Computed values

vdW-DF predicts that HfTaC2 in P2/m, #10 has a volume of the conventional unit cell (Z = 3) of 145.7 Å³.

HSE06 predicts that InGaSbAs in Pca21 has a volume of the conventional unit cell of 454.2 Å³ and a number of formula units Z of 4.

MACE-MPA-0 (machine-learned potential) predicts that Ti3Cu4Ge2 in P-62m, #189 has a volume of the conventional unit cell of 128.7 Å³ and a number of atoms in the cell of 9.

r²SCAN predicts that BaMnGe2S6 in C2/c has a volume of the conventional unit cell of 946.0 Å³ and a number of formula units Z of 4.

PBEsol gives InAg2Sb in P-6m2, #187 a volume of the conventional unit cell (Z = 1) of 89.55 Å³.

PBE gives HfTi2SiO8 in C222, #21 a volume of the conventional unit cell of 277.9 Å³ and a number of atoms in the cell of 24.

PET-OMAD-S (machine-learned potential) predicts that Fe2P-type Pt2Ge has a volume of the conventional unit cell of 136.6 Å³ and a number of formula units Z of 3.

r²SCAN gives MoRh6Pd in P4/mmm, #123 a volume of the conventional unit cell (8 atoms) of 112.3 Å³.

PBEsol gives ScTi2B6 in R-3m, #166 a volume of the conventional unit cell (hexagonal axes) of 238.5 Å³ and a number of atoms in the cell of 27.

r²SCAN gives cubic SrHfO3 in Pm-3m, #221 a volume of the conventional unit cell (5 atoms) of 69.84 Å³.

PBEsol gives GaAl2BP4 in Pmm2, #25 a volume of the conventional unit cell of 143.0 Å³, a number of formula units Z of 1 and a volume per atom of 17.87 Å³.

PBEsol predicts that B11 TiAg in P4/nmm has a volume of the conventional unit cell of 66.47 Å³ and a number of formula units Z of 2.

SevenNet-l3i5 (machine-learned potential) predicts that Pb2HfTiO6 in R3m has a volume of the conventional unit cell (hexagonal axes) of 409.7 Å³ and a number of formula units Z of 3.

OFR2 predicts that Hf3C2 in P-3m1, #164 has a volume of the conventional unit cell of 73.18 Å³ and a number of formula units Z of 1.

PBEsol predicts that VNi in Amm2, #38 has a volume of the conventional unit cell (Z = 6) of 139.0 Å³.

PBEsol predicts that ZrNb3C4 in Pmmm has a volume of the conventional unit cell (Z = 1) of 91.15 Å³.

LDA predicts that cubic Li3Bi has a volume of the conventional unit cell (Z = 4) of 283.4 Å³.

SevenNet-l3i5 (machine-learned potential) predicts that SrSbO3 in Pm-3m has a volume of the conventional unit cell (5 atoms) of 74.44 Å³ and a volume per atom of 14.89 Å³.

LDA predicts that MgZnSiAl2 in I4mm, #107 has a volume of the conventional unit cell (Z = 2) of 171.0 Å³ and a volume per atom of 17.10 Å³.

r²SCAN predicts that Ir3NiCu2 in P4mm, #99 has a volume of the conventional unit cell of 77.01 Å³, a number of formula units Z of 1 and a volume per atom of 12.84 Å³.

vdW-DF3-opt2 predicts that CrTa9Nb2S6 in Pma2 has a volume of the conventional unit cell of 612.0 Å³, a number of formula units Z of 2 and a volume per atom of 17.00 Å³.

PET-OMat-S (machine-learned potential) predicts that LaAgAu in P-6m2, #187 has a volume of the conventional unit cell (Z = 1) of 74.14 Å³.

r²SCAN predicts that AgSeO4 in C2/c, #15 has a volume of the conventional unit cell (Z = 4) of 371.8 Å³.

rev-vdW-DF2 predicts that GeSnSeTe in P63mc, #186 has a volume of the conventional unit cell of 273.3 Å³ and a number of formula units Z of 2.